Simulation summary

r2SCAN+U and HSE06 run on VO(SeO3) (vanadyl selenite) [P2_1/c, No. 14] finished: strongest infrared line = 893 cm-1, strongest infrared line's intensity = 980 km/mol, total infrared intensity = 5151 km/mol, highest polar longitudinal frequency = 996 cm-1